Computed values

| crystal | space group | system | functional | result |
|---|---|---|---|---|
| VCdCs₂Br₆ | #225 | - | r2SCAN+U+rVV10 | formation energy -1.5 eV/atom |
| ordered ZnSe₀.₅Te₀.₅(010) | #8 | 10.4 Å thick film | MACE-MPA-0+D3(BJ) (machine-learned potential) | surface energy 0.5 J/m2 |